Nb3MoTe8 (space group Pm) / r2SCAN+rVV10 / volume: 26.9 Å³ per atom
TaCo2Al (space group Fm-3m), +1% biaxial strain in the (001) plane / PET-OMat-S (machine-learned potential) / volume: 13.3 Å³ per atom